Compound & Space group & Method & Result \\
\hline
MgAl2SiN4 & Cmc21 & r²SCAN, harmonic, at constant volume & harmonic heat capacity at 298 K by r2SCAN 119.2 J/(mol K) \\
monoclinic Ti$_2$Nb$_3$Zn$_2$ & C2/m & r²SCAN & energy above hull 70 meV/atom; cohesive energy 4.60 eV/atom; states at Fermi level 0.90 per eV per atom; unenhanced Sommerfeld coefficient 14.84 mJ/(mol K²); density 7.19 g/cm³ \\
hexagonal AuHf$_3$N$_2$ & P6$_3$/mmc & r²SCAN & energy above hull 99 meV/atom; cohesive energy 6.74 eV/atom; states at Fermi level 0.55 per eV per atom; unenhanced Sommerfeld coefficient 7.74 mJ/(mol K²); density 14.59 g/cm³; formation energy with spin-orbit coupling -1.399 eV/atom \\
hexagonal Hf$_2$Fe$_3$Sn & P6$_3$/mmc & PBEsol+DMFT & electronic heat capacity coefficient γ 81.00 mJ/(mol K²) \\
hexagonal ScCuSn & P6$_3$mc & r²SCAN & energy above hull 18 meV/atom; cohesive energy 4.32 eV/atom; states at Fermi level 0.15 per eV per atom; unenhanced Sommerfeld coefficient 1.05 mJ/(mol K²); density 6.59 g/cm³; formation energy with spin-orbit coupling -0.589 eV/atom \\
orthorhombic Zr$_3$CSb & Cmcm & r²SCAN & energy above hull 0.0 meV/atom; cohesive energy 6.35 eV/atom; states at Fermi level 0.45 per eV per atom; unenhanced Sommerfeld coefficient 5.30 mJ/(mol K²); density 7.20 g/cm³; formation energy with spin-orbit coupling -0.901 eV/atom \\
orthorhombic BaSrAgZn & Amm2 & r²SCAN & energy above hull 22 meV/atom; cohesive energy 2.26 eV/atom; states at Fermi level 0.79 per eV per atom; unenhanced Sommerfeld coefficient 7.44 mJ/(mol K²); density 4.85 g/cm³ \\
tetragonal ScMnCu$_4$In$_2$ & P4/mmm & r²SCAN & energy above hull 70 meV/atom; cohesive energy 3.64 eV/atom; states at Fermi level 0.32 per eV per atom; unenhanced Sommerfeld coefficient 6.00 mJ/(mol K²); density 7.83 g/cm³ \\